[r²SCAN+rVV10] orthorhombic Ba3NbP4 (space group Pnma): plasma frequency = 1.30 eV, rms Fermi velocity = 3.99 ×10⁵ m/s, resistivity times mean free path = 124 ×10⁻¹⁶ Ω m², lowest plasma frequency = 0.17 eV, highest plasma frequency = 2.24 eV, resistivity times mean free path along best axis = 42.2 ×10⁻¹⁶ Ω m²